{"formula": "PdAu2F6", "sg": "P-1", "xc": "HSE06+SOC", "intrinsic conductivity per unit relaxation time (σ/τ) along the best-conducting principal axis at T = 900 K [×10¹⁸ per Ω m s]": 0.00025, "σ_2/τ (undoped, 900 K) [×10¹⁸ per Ω m s]": 8.5e-05, "undoped σ/τ along the least conducting axis at 900 K [×10¹⁸ per Ω m s]": 2.4e-05}
{"formula": "orthorhombic CuGaTeSe", "sg": "I2_12_12_1, No. 24", "xc": "HSE06+SOC", "conductivity-to-relaxation-time ratio (undoped, a direction, 600 K) [×10¹⁸ per Ω m s]": 7e-05, "conductivity-to-relaxation-time ratio (undoped, a direction, 900 K) [×10¹⁸ per Ω m s]": 0.0047, "undoped electrical conductivity over relaxation time along the b axis at 600 K [×10¹⁸ per Ω m s]": 6.5e-05, "undoped electrical conductivity over relaxation time along the b axis at 900 K [×10¹⁸ per Ω m s]": 0.0044, "ratio of c-axis electrical conductivity to relaxation time at 600 K without doping [×10¹⁸ per Ω m s]": 6.8e-05, "ratio of c-axis electrical conductivity to relaxation time at 900 K without doping [×10¹⁸ per Ω m s]": 0.0045}